Computed values

V3CrFe10 (Amm2) by DFT-PBEsol -> cell volume V (28 atoms) 314.7 Å³, volume per atom 11.24 Å³
ordered Sn₀.₄Si₀.₅Ge₀.₁ (Imm2) by DFT-PBEsol -> volume of the conventional unit cell 512.5 Å³, number of atoms in the cell 20, volume per atom 25.63 Å³
LaBiInS₄Cl (Cm) by DFT-PBEsol -> volume of the conventional unit cell (Z = 2) 366.7 Å³
ordered In₀.₈Ga₀.₂As (I4/m) by PET-MAD-S 1.6 (machine-learned potential) -> cell volume V 444.4 Å³, number of atoms in the cell 20
Zr2GeSiO8 (Pmmm) by PET-OMAD-S (machine-learned potential) -> conventional cell volume 130.2 Å³, number of atoms in the cell 12, volume per atom 10.85 Å³
hafnium orthosilicate (Pmn2₁) by MACE-MPA-0+D3(BJ) (machine-learned potential) -> conventional cell volume (Z = 2) 120.7 Å³
Mg₃Pt₆CoNi₂ (C2/m) by MACE-MPA-0 (machine-learned potential) -> unit cell volume 347.4 Å³, number of atoms in the cell 24
BaAu₂SiS₄ (I222) by DFT (r2SCAN) -> unit cell volume (Z = 2) 396.2 Å³, volume per atom 24.76 Å³
NbSeTe (P6₃mc) by vdW-DF-cx -> unit cell volume (6 atoms) 147.5 Å³, volume per atom 24.59 Å³
BiSF (P6₃mc) by hybrid DFT (HSE06) -> cell volume (Z = 2) 133.1 Å³
cesium sodium lanthanum chloride (P4/mmm) by DFT (r2SCAN) -> cell volume 336.3 Å³, number of atoms in the cell 10
Ti₂Ta₂C₃ (R3̄m) by DFT (r2SCAN) -> cell volume (hexagonal axes) 247.8 Å³, number of formula units Z 3